compound, symmetry, theory, remark, net magnetic moment [μB per formula unit]
Gd3RuO7, Cmc2_1, r2SCAN, the magnetic order is undecided, 7.00